{"compound": "As4 Ga5 In1 P2", "space_group": "Pm", "system": "(001) biaxial strain, ε_∥ = +2.4%, ε_⊥ = 0", "method": "DFT-r2SCAN", "m_e* [mₑ]": 0.05}
{"compound": "Al1 Au1 Te2", "space_group": "Ibam", "method": "r2SCAN+rVV10", "m_e* [mₑ]": 0.25}